Simulation summary

Formula, Space group, Functional, N(EF) [per eV per atom]
La2Pd3Ga5, Ibam, r²SCAN, 0.56
Ti3BiH, Pm-3m, r²SCAN, 0.62
Sr2Au4Ga3Ge, P-4m2, r²SCAN, 0.38
Sr8Cu4Mn6O15S4, C2/m, r²SCAN, 0.058
ε-Cu3Sn, Pmmn, r²SCAN, 0.26
ErRhGa, Pnma, r²SCAN, 0.53
Ba5In4, C2/m, r²SCAN, 0.73
Hf6FeZn5, Immm, r²SCAN, 0.51
NbPd9Zn2, P4/mmm, r²SCAN, 0.69
Cu2InSe2S, Cc, r²SCAN, 0.49
La2NiC4, Ibam, r²SCAN, 0.26
CuAu6Sb, P4/mmm, r²SCAN, 0.31
Sc13Ga2, P-1, r²SCAN, 0.98
V3MnIr6, P2_1/m, r²SCAN, 0.58
Ba2Pt3SbO12, R-3m, r²SCAN, 0.28
TiPdAuIn, F-43m, r²SCAN, 0.56
Ti2Cu, I4/mmm, r²SCAN, 0.45
La6SnGe2Te3, C2/m, r²SCAN+rVV10, 0.11
Sr3Mg7Pd4, C2/m, r²SCAN, 0.45
Y5Al2Sn, I4/mcm, r²SCAN, 0.62
Mg8Au2In, C2/m, r²SCAN, 0.39
TiIr3Ga2, Cmmm, r²SCAN, 0.35
MgIrSn4, I4/mcm, r²SCAN, 0.45
FeNiPd, C2/m, r²SCAN, 0.61